First-principles data

## KRhSe2 (C2/m)
SOGGA results
unit cell volume: 179.0 Å³
number of formula units Z: 2